Calculated properties

According to r2SCAN, harmonic, CoTaGe (F-43m) (element: Ge) has a band-edge frequency ratio f_upper/f_lower of the first phononic bandgap calculated with r2SCAN (1 if no gap exists) of 1.05, a ZPVE (r²SCAN) of 38.8 meV/atom, a harmonic vibrational entropy at 298 K from r2SCAN of 82.8 J/(mol K), a harmonic heat capacity CV at 298 K (r2SCAN) of 68.4 J/(mol K), a centroid of the Ge-projected phonon DOS calculated with r2SCAN of 209 cm^-1 and a 1D u_rms(Ge) at 298 K (r2SCAN) of 0.059 Å.
According to r2SCAN, harmonic, Ag3KS2 (P-3m1) (element: K) has a band-edge frequency ratio f_upper/f_lower of the first phononic bandgap calculated with r2SCAN (1 if no gap exists) of 1.4, a ZPVE (r²SCAN) of 25.5 meV/atom, a harmonic vibrational entropy at 298 K from r2SCAN of 261.6 J/(mol K), a centroid of the K-projected phonon DOS calculated with r2SCAN of 67 cm^-1, a potassium mean force constant ⟨F⟩ calculated with r2SCAN of 11 N/m and a 1D u_rms(K) at 0 K (r2SCAN) of 0.0828 Å.
According to r2SCAN, harmonic, ScNiSi3 (Cmmm) (element: Ni) has a band-edge frequency ratio f_upper/f_lower of the first phononic bandgap calculated with r2SCAN (1 if no gap exists) of 1.03, a ZPVE (r²SCAN) of 50.1 meV/atom, a harmonic vibrational entropy at 298 K from r2SCAN of 114.5 J/(mol K), a centroid of the Ni-projected phonon DOS calculated with r2SCAN of 237 cm^-1, a nickel mean force constant ⟨F⟩ calculated with r2SCAN of 236 N/m and a 1D u_rms(Ni) at 0 K (r2SCAN) of 0.0385 Å.
At the r2SCAN, harmonic level, Sc3IF8 (P4/mmm) shows a band-edge frequency ratio f_upper/f_lower of the first phononic bandgap calculated with r2SCAN (1 if no gap exists) of 1, a ZPVE (r²SCAN) of 47.6 meV/atom and a harmonic vibrational entropy at 298 K from r2SCAN of 332 J/(mol K).
According to r2SCAN, harmonic, Hf4Cs8AsF21 (P3m1) has a band-edge frequency ratio f_upper/f_lower of the first phononic bandgap calculated with r2SCAN (1 if no gap exists) of 1.03, a ZPVE (r²SCAN) of 36.0 meV/atom and a harmonic vibrational entropy at 298 K from r2SCAN of 1285 J/(mol K).
According to r2SCAN, harmonic, Ir2LaGe2 (I4/mmm) (element: Ge) has a band-edge frequency ratio f_upper/f_lower of the first phononic bandgap calculated with r2SCAN (1 if no gap exists) of 1.44, a ZPVE (r²SCAN) of 28.3 meV/atom, a harmonic vibrational entropy at 298 K from r2SCAN of 179.0 J/(mol K), a centroid of the Ge-projected phonon DOS calculated with r2SCAN of 202 cm^-1, a germanium mean force constant ⟨F⟩ calculated with r2SCAN of 188 N/m and a 1D u_rms(Ge) at 0 K (r2SCAN) of 0.0367 Å.